DFT results

formula; space group; theory; remark; top zone-centre optical mode [1/cm]
Sn2ZrS2Se4; P-3m1; r2SCAN+rVV10; without LO-TO splitting; 321